Simulation summary

| Crystal | Space group | Functional | Remark | Calculated onset–gap separation (E_onset − E_gap) [eV] | Photon energy hν at the 10 per micron onset of direct absorption [eV] | α at 589 nm (direct transitions only) [per μm] | Ideal solar cell efficiency for a 0.5 μm thick absorber with direct absorption only [%] |
|---|---|---|---|---|---|---|---|
| orthorhombic Ag₃Dy₂CsTe₅ | #63 | r2SCAN+rVV10 shifted to the HSE06 gap | 4f levels left out | 0.46 | 2.53 | 1.2 | 16.5 |
| triclinic TiIn₂TlBr₆ | #2 | r2SCAN+U+rVV10 shifted to the HSE06 gap | - | 0.24 | 3.56 | 0.00 | 10.2 |